Calculated properties

Formula, Space group, System, Theory, Result
C11H8BrN3O3, No. 4, -, r2SCAN+rVV10 shifted to the HSE06 gap, refractive index at 48° from [001] at a wavelength of 589 nm 1.72; b-axis refractive index at 589 nm 1.79; 589 nm refractive index along an indicatrix axis inclined at 27° to a 2.04
YBi3, No. 25, -, r2SCAN+rVV10, electric field gradient V_zz at Y -0.86 ×10²¹ V/m²; Y quadrupolar asymmetry parameter η_Q 0.51
Cu2HfIn, Fm-3m, "(111) surface, ending in half a plane of In over Cu", DFT (r2SCAN), γ_surf 1.66 J/m^2
Ti6Ga2O, Fm-3m, -, DFT (r2SCAN), magnetization M 0.00 μ_B/atom
CsAlH5As3O12, No. 9, -, DFT (r2SCAN), electron band mass 0.49 m_e
CaPtAl4, No. 63, -, DFT (r2SCAN), electric field gradient V_zz at Ca 2.49 ×10²¹ V/m²; Ca quadrupolar asymmetry parameter η_Q 0.13; magnitude of the Ca quadrupole coupling constant 2.46 MHz; Ca NQR frequency ν_NQR (highest line) 0.526 MHz
Cu2CdSiTeS3, No. 8, conduction-band electrons, r2SCAN + SOC, thermopower at 900 K for a doping level of 1e+18 cm⁻³ -461 uV/K; thermopower at 900 K for a doping level of 1e+19 cm⁻³ -279 uV/K; thermopower at 900 K for a doping level of 1e+20 cm⁻³ -142 uV/K
tantalum(IV) telluride, No. 194, in the VTe2 lattice, rVV10, minimum optical phonon frequency ω_min at the Γ point (imaginary modes negative) 25.54 cm⁻¹